Computed values

When BN (P63mc) is measured, the Knoop hardness is 3400 kgf/mm², or 33.34 GPa (wurtzite). When BN (cubic (c-BN), F-43m) is measured, the shear modulus is 405 GPa. When BN (cubic, F-43m) is measured, the Poisson's ratio is 0.12 (polycrystal, 298 K). When BN (phase not stated) is measured, the Young's modulus is 33.8 GPa (ceramic, 298 K, perpendicular to grain). DFT (PBE) predicts that w-boron nitride (space group P63mc) has a Voigt–Reuss–Hill shear modulus of 382.6 GPa, a VRH Young's modulus of 854.2 GPa, an energy relative to zinc blende of 17.40 meV per atom, a Hill-averaged Poisson ratio of 0.116 and an empirical Vickers hardness estimate of 57.77 GPa.